DFT results

Formula & Symmetry & Theory & Result \\
\hline
orthorhombic MoWPt2Pd2 intermetallic & Pmm2, No. 25 & GGA-PBEsol & volume of the conventional unit cell 176.8 Å³; number of formula units Z 2 \\
orthorhombic zirconium molybdenum silicide ZrMo3Si8 & C222, No. 21 & SevenNet-l3i5 (machine-learned potential) & volume of the conventional unit cell (24 atoms) 343.4 Å³; volume per atom 14.31 Å³ \\
orthorhombic Al4NiPtAgRu & Pmmm, No. 47 & LDA & volume of the conventional unit cell (8 atoms) 106.3 Å³ \\
Ag2HgSnS4 & I-42m & r²SCAN & volume of the conventional unit cell 395.7 Å³; number of atoms in the cell 16 \\
rhombohedral scandium(III) oxide & R-3c, No. 167 & r²SCAN & volume of the conventional unit cell (hexagonal axes, 30 atoms) 350.1 Å³ \\
SrInFeF6 & P3m1 & r2SCAN+rVV10 & volume of the conventional unit cell (Z = 1) 121.8 Å³ \\
VGeO4 & I41md & PET-OMat-S (machine-learned potential) & volume of the conventional unit cell (24 atoms) 240.3 Å³ \\
tetragonal Sc4ON3 & P4/mmm, No. 123 & r²SCAN & volume of the conventional unit cell (Z = 1) 90.00 Å³; volume per atom 11.25 Å³ \\
tetragonal strontium gold phosphide SrAu2P & I-4m2, No. 119 & BEEF-vdW & volume of the conventional unit cell 193.7 Å³; number of atoms in the cell 8 \\
tetragonal zirconium vanadium nickel germanide ZrVNi2Ge4 & P4mm, No. 99 & r2SCAN+rVV10 & volume of the conventional unit cell 118.3 Å³; number of atoms in the cell 8 \\
tetragonal Mg4BaGe2Si & P4/mmm, No. 123 & LDA & volume of the conventional unit cell (Z = 1) 178.0 Å³ \\
trigonal strontium actinium platinum antimonide SrAcPt2Sb2 & P-3m1, No. 164 & r²SCAN & volume of the conventional unit cell (6 atoms) 164.2 Å³ \\
rhombohedral RhCo intermetallic & R-3m, No. 166 & GGA-PBEsol & volume of the conventional unit cell (hexagonal axes) 73.64 Å³; number of atoms in the cell 6 \\
rock-salt germanium(II) sulfide & - & LDA & volume of the conventional unit cell (Z = 4) 147.9 Å³ \\
orthorhombic Al3Rh3Ir2CoTi3 & Imm2, No. 44 & HSE & volume of the conventional unit cell 327.8 Å³; number of atoms in the cell 24 \\
orthorhombic Nb2ScGeC & Cmcm, No. 63 & GGA-PBEsol & volume of the conventional unit cell 300.8 Å³; number of formula units Z 4 \\